First-principles data

CoCrMn14 [P4/mmm, No. 123] / DFT-PBEsol / formation energy: 0.02 eV per atom
zinc-blende BePo [F-43m, No. 216] / r2SCAN+rVV10 / formation energy: -0.12 eV per atom
AlAg14Si [Amm2, No. 38] / DFT-r2SCAN / formation energy: 0.05 eV per atom
CdPbTe2 [Amm2, No. 38] / DFT-HSE06 (remark: doubtful: it includes the strain energy of another functional's geometry) / formation energy: -0.31 eV per atom
Ta6V13WS38 [P-3] / DFT-r2SCAN / formation energy: -1.11 eV per atom
Ti2FePtSb2 [I-42d] / DFT-r2SCAN / formation energy: -0.69 eV per atom
CeRu2Si2 [I4/mmm] / r2SCAN+rVV10 / formation energy: -0.93 eV per atom
AlNiCuB2 [Cmmm, No. 65], periodic 1/1 multilayer / PET-OMat-S (machine-learned potential) / formation energy: 0.02 eV per atom
NH4In4I5 [P-4, No. 81] / DFT-r2SCAN / formation energy: -0.48 eV per atom
LaYFe2CSi2 [Cm] / DFT-PBEsol / formation energy: -0.69 eV per atom
Cu5W [R32, No. 155] / MACE-MPA-0 (machine-learned potential) / formation energy: 0.32 eV per atom
Sn2ZnY [P4/nmm, No. 129] / r2SCAN-L (remark: doubtful: it includes the strain energy of another functional's geometry) / formation energy: -0.44 eV per atom
NiPtFe3Mn [Pm, No. 6] / DFT (LDA) (remark: doubtful: it includes the strain energy of another functional's geometry) / formation energy: 0.07 eV per atom
CsKSn2Bi2 [P3m1] / r2SCAN+rVV10 / formation energy: -0.36 eV per atom
AlPt2SrSi [I-4m2, No. 119] / DFT-r2SCAN / formation energy: -0.99 eV per atom
TaNi5 [Cmmm] / DFT-r2SCAN / formation energy: -0.20 eV per atom